First-principles data

compound & space group & system & theory & remark & result & measured \\
\hline
Ca4Sb2Te & I-42d & electrons & HSE06 + SOC & - & Seebeck coefficient at 300 K (doping 1e+18 per cm³) -674 μV/K; Seebeck coefficient at 300 K (doping 1e+19 per cm³) -476 μV/K; Seebeck coefficient at 300 K (doping 1e+20 per cm³) -278 μV/K; Seebeck coefficient at 300 K (doping 1e+21 per cm³) -95 μV/K & - \\
Au2 Ba1 O8 Sr4 & I4/mmm, #139 & antisite barium on the strontium sublattice, in the growth that favours it most & r²SCAN with HSE06 band edges & - & formation energy with Fermi level in mid gap 0.38 eV & - \\
CuInZrTeSe2 & Cmcm & - & r²SCAN+rVV10 & has imaginary modes & most imaginary phonon frequency -20 cm-1 & - \\
alpha-NaVO$_{3}$ & C2/c, #15 & hole carriers & r²SCAN + SOC & The holes are so heavy that they may hop rather than move in bands, which the calculation assumes & Seebeck coefficient at 600 K (doping 1e+18 per cm³) 815 μV/K; Seebeck coefficient at 600 K (doping 1e+19 per cm³) 617 μV/K; Seebeck coefficient at 600 K (doping 1e+20 per cm³) 418 μV/K; Seebeck coefficient at 600 K (doping 1e+21 per cm³) 222 μV/K & - \\
Al2SbAs & P4/mmm & -1.2% uniaxial strain along [110] & r²SCAN+SOC & doubtful & mean Fermi velocity 6.089 10⁵ m/s & - \\
Ti8RhCu3 & P4/mmm & - & r2SCAN & - & volume 15.3 Å³ per atom & - \\
H3 O4 P1 & Cm, #8 & at 2 GPa & HSE06+BSE & - & binding energy of the lowest direct exciton 1.209 eV; refractive index at 589 nm with excitons 1.634 & H3 O4 P1 (P21/c) at ambient pressure: refractive index 1.455 (at 589 nm, least principal value) \\
NpBr2F & R3m & - & HSE06 & - & calculated least direct gap 3.37 eV & - \\
Bi1 Mg5 & - & slab cut parallel to the (10$\bar{1}$0) plane, about 8 Å thick ({11-20} on the underlying hexagonal axes), with In for the outermost Mg & r2SCAN & - & work function 3.88 eV & - \\
Al1 Hf6 In2 & P$\bar{6}$2m, #189 & - & r2SCAN & - & states at the Fermi level 0.57 per eV per atom & - \\
Mo3 Ti1 & Fm$\bar{3}$m, #225 & tantalum incorporated on the titanium sublattice, 1 in 8 & r2SCAN & - & substitution energy -0.09 eV & - \\
Mn1 O12 V4 & C2, #5 & - & r²SCAN+U & - & net magnetic moment 0.00 μB per atom & - \\